DFT results

Crystal  Symmetry  System  Theory  Remark  Result
trigonal Cs$_3$Cu$_2$HgF$_9$  P$\bar{3}$m1, no. 164  -  DFT-HSE06  -  largest sphere-integrated Cu moment magnitude 0.86 μB
triclinic BiHgCl$_3$  P$\bar{1}$, no. 2  -  r2SCAN+rVV10  -  average Bader volume per Bi atom 22.4 Å³; average Bader volume per Hg atom 28.2 Å³; average Bader volume per Cl atom 27.8 Å³
orthorhombic SrAg$_2$GeSe$_4$  Pmn2$_1$, no. 31  -  r2SCAN+rVV10  -  electron density-of-states effective mass 0.17 m₀; conduction band effective density of states N$_c$ at 300 K 1.8e+18 cm⁻³; gap to the next-higher conduction band 0.80 eV; valence-band hole effective mass 0.73 m₀; hole DOS effective mass 0.85 m₀; effective density of states in the valence band at 300 K 2e+19 cm⁻³
GaAlSb2  Cm  -  MACE-MPA-0 (machine-learned potential)  -  enthalpy of formation 0.0 eV atom⁻¹
trigonal Li$_2$GeF$_6$  P321, no. 150  -  DFT-r2SCAN  -  electron Fröhlich parameter α$_e$ 4.35; electron polaron stabilization energy 307 meV; electron polaron mass 2.4 m₀; average longitudinal optical (LO) phonon energy 66 meV
orthorhombic C$_7$H$_6$NNaO$_3$S$_2$  P2$_1$2$_1$2$_1$, no. 19  -  r2SCAN+rVV10  -  enthalpy of formation -0.4 eV atom⁻¹
monoclinic La$_4$CoSi$_5$O$_{18}$  Pm, no. 6  -  DFT-r2SCAN  -  average volume per atom 15 A^3/atom
KBiMgF6  P-31c  -  DFT-r2SCAN  -  average net Bader charge per K atom 0.91 e; average net Bader charge per Bi atom 2.24 e; average net Bader charge per Mg atom 1.79 e; average net Bader charge per F atom -0.82 e
tetragonal HfVGa  I4/mmm, no. 139  -  DFT-r2SCAN  -  calculated band-gap energy (incl. SOC) 0.00 eV
tetragonal LaAu$_2$ZnGe  I$\bar{4}$m2, no. 119  -  DFT-r2SCAN  -  hyperbolic spectral bandwidth Δ(ħω) 0.00 eV; mean imaginary dielectric constant ε₂ due to interband transitions at wavelengths of 800 to 2500 nm 33
orthorhombic YSc$_2$O$_4$  Cmcm, no. 63  -  DFT-r2SCAN  -  shear modulus 101 GPa; E 257 GPa; Poisson's ratio σ 0.27; D$_{calc}$ 4.86 g/cm^3; bulk modulus B 184 GPa; elastic anisotropy (universal index) 0.10
orthorhombic Sr$_4$Cu$_3$Al  Pmm2, no. 25  -  DFT-r2SCAN  -  ħω_p 3.51 eV; Fermi velocity v$_F$ (rms) 4.32 ×10⁵ m/s; product of electrical resistivity ρ and carrier mean free path λ 19.1 ×10⁻¹⁶ Ω m²; minimum unscreened plasma frequency 2.02 eV; maximum Drude plasma frequency 4.41 eV; figure of merit ρλ along the optimal transport axis 12.7 ×10⁻¹⁶ Ω m²
tetragonal ScSn$_2$  I4$_1$/amd, no. 141  -  DFT-r2SCAN  without LO-TO splitting  top zone-centre optical mode 222 cm^-1
Rb2PbSnSb2  P3m1  -  r2SCAN shifted to the HSE06 gap + SOC  -  refractive index for 589 nm light polarised normal to the c axis 3.99; index of refraction for c-polarized light (589 nm) 2.92
orthorhombic ZrSnTe$_4$  Cmc2$_1$, no. 36  p-type carriers  HSE06 + SOC  -  Seebeck coefficient at 900 K and a carrier concentration of 1e+18 cm⁻³ 101 uV/K; Seebeck coefficient at 900 K and a carrier concentration of 1e+19 cm⁻³ 276 uV/K; Seebeck coefficient at 900 K and a carrier concentration of 1e+20 cm⁻³ 159 uV/K; Seebeck coefficient at 900 K and a carrier concentration of 1e+21 cm⁻³ 64 uV/K
tetragonal Hf$_5$MnCo$_4$  P4/mmm, no. 123  -  DFT-r2SCAN  -  average volume per atom 16 A^3/atom
trigonal Tl$_3$CdNp$_2$O$_9$  P$\bar{3}$m1, no. 164  -  DFT-r2SCAN  -  enthalpy of formation -2.0 eV atom⁻¹
cobaltite (CoAsS)  -  p-type carriers  r2SCAN + SOC  The undoped crystal's own electrons and holes change the coefficient by 10 μV/K or more up to 10¹⁸ per cm³ at 900 K, and the second set's often at heavier doping and lower temperature too. Those values hang on the gap, and on giving electrons and holes the same relaxation time. r2SCAN usually makes a gap too narrow. HSE06 gives these bands a gap of 1.73 eV  Seebeck coefficient at 900 K and a carrier concentration of 1e+18 cm⁻³ 433 uV/K; Seebeck coefficient at 900 K and a carrier concentration of 1e+19 cm⁻³ 575 uV/K; Seebeck coefficient at 900 K and a carrier concentration of 1e+20 cm⁻³ 387 uV/K; Seebeck coefficient at 900 K and a carrier concentration of 1e+21 cm⁻³ 195 uV/K
monoclinic CsSnAs  C2/m, no. 12  -  r2SCAN+rVV10  -  ΔE$_{hull}$ 32 meV/atom; energy of cohesion 2.91 eV atom⁻¹; D$_{calc}$ 5.33 g/cm^3; SOC-corrected formation energy -0.479 eV atom⁻¹
Ca2Co12P7  P-6  -  DFT-r2SCAN  -  ħω_p 1.38 eV; Fermi velocity v$_F$ (rms) 1.99 ×10⁵ m/s; product of electrical resistivity ρ and carrier mean free path λ 55.9 ×10⁻¹⁶ Ω m²; minimum unscreened plasma frequency 0.88 eV; maximum Drude plasma frequency 2.04 eV; figure of merit ρλ along the optimal transport axis 27.6 ×10⁻¹⁶ Ω m²
triclinic RbSb$_2$Po$_4$  P$\bar{1}$, no. 2  interstitial H, in the growth that favours it most  r2SCAN+rVV10 with HSE06 band edges  further charges may be stable  formation energy for E$_F$ in the middle of the band gap 1.53 eV
Ru5Ir3  Cmmm  -  DFT-r2SCAN  -  enthalpy of formation 0.0 eV atom⁻¹
rhombohedral CaVO$_2$  R$\bar{3}$m, no. 166  -  Boltzmann equation in the hybrid HSE06  -  coherence (tunnelling) conductivity normalised to total κ$_L$ at 300 K (HSE06 + BTE) 0.43 %; mean relative phonon linewidth at 300 K (BTE, HSE06) 0.80 %
Tl3Bi2ScSe6  C2/m  -  r2SCAN+rVV10  -  ΔE$_{hull}$ 4 meV/atom; energy of cohesion 3.53 eV atom⁻¹; D$_{calc}$ 7.59 g/cm^3; SOC-corrected formation energy -0.735 eV atom⁻¹